DFT results

Q: What does r2SCAN meta-GGA give for the (011) surface of NiRu3Al4 [Pmmm] (ending in half a plane of NiAl over RuAl)?
A: The mean surface excess energy per unit area is 2.72 J m-2 and the mean tensile surface stress averaged over in-plane directions is 1.5 N/m.

Task: estimate the r²SCAN+U result for YMnO4 [I41/amd].
Answer: electron effective mass in the ab plane 7.6 m_e and conduction-band effective mass along c 2.5 m_e

Q: What does r²SCAN+rVV10 shifted to the HSE06 gap give for K$_3$H$_2$At$_3$ [P$\bar{1}$]?
A: The threshold energy for direct absorption of 1 per micrometer is 4.32 eV, the calculated excess of the optical onset over the energy gap is 0.04 eV, the threshold energy for direct absorption of 10 per micrometer is 4.69 eV, the direct absorption coefficient at 589 nm is 0.00 per μm and the ideal PCE at 0.5 μm absorber thickness (direct transitions only) is 0.0 %.

Task: estimate the r2SCAN meta-GGA result for Ca$_3$CuRhO$_6$ [C2/c] (at a temperature of 300 K).
Answer: median mean free path of heat carriers 20 nm, κ-weighted median phonon speed 3.3 km/s and median τ$_{ph}$ (heat carriers) 5.4 ps

Q: What does HSE06 hybrid DFT give for RbPtUS$_3$ [Cmcm]?
A: The calculated minimum direct band gap is 0.59 eV.

Task: estimate the r2SCAN meta-GGA result for Sr4Rh3C5 [C2/m].
Answer: principal plasma energy ratio ħω_p,mid/ħω_p,max 0.43, total solar absorptance of a smooth, flat surface 60 %, visible light transmission (VLT) at 200 nm film thickness 0.00 %, −Re(ε)/Im(ε) at a wavelength of 555 nm 0.00, R(555 nm) 38 % and variation of reflectance R with polarisation at 555 nm 15 points

Q: What does r2SCAN meta-GGA give for Li$_4$RhH$_6$ [R$\bar{3}$c]?
A: The Rh 4d PDOS at E$_F$ (states/eV/Rh atom) is 0.72 and the H 1s PDOS at E$_F$ (states/eV/H atom) is 0.12.

Q: What does r²SCAN+U give for MnSc$_2$SnO$_6$ [R3]?
A: The Mn-projected spin moment magnitude from a calculation with spin-orbit coupling is 4.18 μB.

Q: What does r2SCAN meta-GGA give for NaMnAs [P4/nmm]?
A: The vibrational free energy at 50 K is 29 meV/atom, the vibrational free energy at 100 K is 25 meV/atom, the vibrational free energy at 200 K is 6 meV/atom, the vibrational free energy at 298 K is -25 meV/atom, the vibrational free energy at 600 K is -161 meV/atom and the vibrational free energy at 1000 K is -402 meV/atom.

Q: What does r2SCAN meta-GGA give for KNb$_3$O$_8$ [Cmcm] (at a temperature of 600 K)?
A: The median group velocity v$_g$ of the heat carriers in the most thermally resistive direction is 2.3 km/s and the median lifetime of heat-carrying phonons along the direction of lowest thermal conductivity is 12 ps.

Task: estimate the r²SCAN+rVV10 result for C$_{12}$H$_{11}$IO$_4$ [P$\bar{1}$].
Answer: atomic volume 10.2 Å3/atom

Q: What does DFT (PBEsol) give for Co$_2$Al$_2$Si [P$\bar{3}$m1]?
A: The N(E) within ~0.2 eV of E$_F$ is 0.610 states/eV per atom, the VRH shear modulus G is 100.3 GPa, the Hill Young's modulus E$_H$ is 252.0 GPa, the elastic stiffness constant C$_{11}$ is 302.5 GPa, the elastic stiffness constant C$_{12}$ is 136.7 GPa and the elastic stiffness constant C$_{13}$ is 91.08 GPa.

Task: estimate the r²SCAN+U shifted to the HSE06 gap result for SrCr(PO$_4$)$_2$ [P$\bar{1}$].
Answer: n(589 nm) at 29° from the a axis 1.82, index of refraction at 589 nm for light polarized 14° from the c-axis 2.06 and RI at 589 nm (vibration direction 34° from b) 2.31

Task: estimate the r²SCAN+rVV10 with HSE06 band edges result for an orthorhombic Mo$_2$C (111) contact to tetragonal Sr$_4$As$_2$O (001) (remark: this method failed a lab check: a barrier's change between two metals on one substrate).
Answer: n-type Schottky barrier 0.330 eV and p-type Schottky barrier 1.42 eV

Q: What does r2SCAN meta-GGA give for pyrochlore-type Sc$_2$Si$_2$O$_7$?
A: The calculated E$_g$ is 4.32 eV.

Q: What does EAM (force field) give for TaW$_7$ [Immm]?
A: The atomic volume is 16.1 Å3/atom.

Q: What does r²SCAN+U give for La$_2$MgMoO$_6$ [P2$_1$/c]?
A: The hull distance is 0.0 meV/atom and the calculated density is 6.44 g cm⁻³.

Task: estimate the r2SCAN meta-GGA result for Zr$_5$FeBi$_3$ [P$\bar{6}$2m].
Answer: zirconium 4d occupation number per atom 3.3, band center ε_4d − E$_F$ of occupied Zr states -1.90 eV, iron 3d occupation number per atom 6.7, band center ε_3d − E$_F$ of occupied Fe states -2.28 eV, bismuth 6s occupation number per atom 1.6 and band center ε_6s − E$_F$ of occupied Bi states -11.83 eV

Task: estimate the r2SCAN meta-GGA result for Sr$_2$Zn$_4$AlSi$_3$ [P$\bar{4}$m2].
Answer: Zn–Si nearest-neighbor distance 2.46 angstrom, Zn–Al nearest-neighbor distance 2.59 angstrom and Sr–Si nearest-neighbor distance 3.22 angstrom

Task: estimate the r2SCAN meta-GGA result for ZnTiNb$_2$O$_8$ [P2] (remark: without LO-TO splitting).
Answer: highest phonon wavenumber at q = 0 (without LO–TO splitting) 850 cm⁻¹

Q: What does DFT-LDA give for B$_4$PSb$_3$ [R3m]?
A: The formation energy from the elements is 0.27 eV/atom.

Task: estimate the r2SCAN meta-GGA result for Mg$_6$Pd$_5$Pt [Cmmm].
Answer: lightness (L*) 84, CIELAB a* (+ red, − green) 0.00, CIELAB b* (+ yellow, − blue) 9 and C* (CIELAB color) 9

Task: estimate the HSE06 + SOC result for holes in SrMg$_2$N$_2$ [P$\bar{3}$m1].
Answer: Seebeck coefficient α for a doping density of 1e+18/cm³ at 600 K 768 μV K⁻¹, Seebeck coefficient α for a doping density of 1e+19/cm³ at 600 K 570 μV K⁻¹, Seebeck coefficient α for a doping density of 1e+20/cm³ at 600 K 373 μV K⁻¹ and Seebeck coefficient α for a doping density of 1e+21/cm³ at 600 K 189 μV K⁻¹

Q: What does r2SCAN meta-GGA give for YCo$_2$Ge$_2$ [I4/mmm]?
A: The net spin moment is 0.00 μB/atom.

Task: estimate the r²SCAN+SOC result for InPd$_2$SnBi [C2/m] (remark: doubtful: it includes the strain energy of another functional's geometry).
Answer: formation energy from the elements -0.33 eV/atom

Q: What does r2SCAN meta-GGA give for In$_2$Ti$_{10}$N$_9$(0001) [R$\bar{3}$m]?
A: The E$_{vac}$ − E$_F$ is 3.86 eV.

Q: What does r2SCAN meta-GGA give for Zn$_2$Ga [Pnma]?
A: The unscreened Drude plasma energy is 8.77 eV, the minimum unscreened plasma energy over polarizations is 6.21 eV, the lowest plasmon energy ħω_pl is 12.80 eV, the percentage of solar radiation absorbed by an opaque slab is 23 %, the visible light transmission (VLT) through a 10 nm film is 8 % and the spectral width of the indefinite-permittivity range is 0.11 eV.

Task: estimate the r2SCAN meta-GGA result for CaMg8Al4 [I4/mmm].
Answer: shear modulus of elasticity 28.8 GPa, Young's modulus 72.0 GPa, transverse contraction ratio 0.25, calculated density 2.03 g cm⁻³, bulk modulus B 48.5 GPa and universal elastic anisotropy index 0.09

Task: estimate the r2SCAN meta-GGA result for YCr$_2$Fe$_{10}$ [Immm].
Answer: electric field gradient (EFG) V$_{zz}$ at yttrium nuclei 2.75 ×10²¹ V/m², asymmetry parameter of the electric field gradient at Y 0.29, electric field gradient (EFG) V$_{zz}$ at chromium nuclei -1.93 ×10²¹ V/m², asymmetry parameter of the electric field gradient at Cr 0.43, magnitude of the Cr quadrupole coupling constant 7.01 MHz and highest Cr NQR frequency 3.61 MHz

Q: What does r2SCAN meta-GGA give for a neutral aluminum-site vacancy (VAl) in Al$_4$CO$_4$ [Cmc2$_1$] (Wyckoff position 8b (0.23, 0.34, 0.79), in the Al-rich limit)?
A: The defect formation energy is 9.77 eV.

Q: What does r²SCAN shifted to the HSE06 gap + SOC give for ordered K$_{0.5}$Li$_{0.5}$I$_{0.5}$Cl$_{0.5}$ [P3m1]?
A: The refractive index extrapolated to infinite wavelength is 1.66, the high-frequency dielectric constant is 2.77, the refractive index at 589 nm is 1.69, the long-wavelength refractive-index anisotropy is 0.032, the optical birefringence at 589 nm is 0.038 and the Abbe number V$_d$ is 32.

Q: What does r2SCAN meta-GGA give for Ti2Mn3Co [R-3m]?
A: The calculated density is 6.25 g cm⁻³.